Calculated properties

Formula & Space group & Functional & Energy above the hull (EAH) [meV atom⁻¹] & Cohesive energy of the solid [eV per atom] & Crystal density [g/cm^3] & ΔE$_{f}$ with SOC [eV per atom] \\
\hline
Ac3 K3 Np1 O8 & R$\bar{3}$m & r2SCAN meta-GGA & 69 & 5.61 & 6.22 & -2.924 \\